When Mg4VO5 in C2/m (element: O) is calculated with HSE06, with a core hole, the HSE06 site-to-site O 1s BE range (max − min) is 0.06 eV.